Calculated properties

formula; symmetry; theory; result
As1 Ga1 Po1 Zn1; R3m; DFT-r2SCAN; "volume of the unit cell (hexagonal axes, Z = 3) 323.3 Å³; volume per atom 26.94 Å³"
Cd1 Eu1 Ge1 Se4; Ama2; vdW-DF2; cell volume (28 atoms) 850.1 Å³
Ge1 Na1 O1; I4/mmm; DFT-PBEsol; "unit cell volume (Z = 4) 194.5 Å³; volume per atom 16.20 Å³"
Nb1 O8 Zr3; I4/mmm; SevenNet-l3i5 (machine-learned potential); "unit-cell volume 270.1 Å³; number of formula units Z 2; volume per atom 11.26 Å³"
Ge1 Mg1 Ni1 O4; Imma; r2SCAN+U; "cell volume 288.4 Å³; number of formula units Z 4; volume per atom 10.30 Å³"
Ga3 Ir2 Ti3; P-62m; DFT-r2SCAN; "unit cell volume 125.8 Å³; number of atoms in the cell 8"
O6 Sc2 W1; P2_12_12_1; DFT-PBEsol; "volume of the conventional unit cell 405.0 Å³; number of atoms in the cell 36"
Fe6 Ga5; C2/m; DFT-r2SCAN; "unit cell volume 578.2 Å³; number of atoms in the cell 44"
wurtzite InAs; -; r2SCAN0; "volume of the unit cell 111.1 Å³; number of atoms in the cell 4"
fcc Ni; -; DFT-PBEsol; cell volume V (4 atoms) 41.52 Å³
Cu1 Ga2 Ir2 Ti2 V1; P-4m2; HISS; unit cell volume (8 atoms) 112.1 Å³
Au1 Sc1 Zn1; P-62m; DFT-r2SCAN; "cell volume V 162.5 Å³; number of atoms in the cell 9"